First-principles data

formula, space group, case, theory, formation energy with the Fermi level at midgap [eV]
BaCaZnP2, Cmc21, "Ba on Ca's site, in the growth that favours it most", r²SCAN+rVV10 with HSE06 band edges, 0.91
columbite-type ZnV₂O₆, -, "H interstitial (Hᵢ), in the growth that favours it most", r²SCAN with HSE06 band edges, -0.43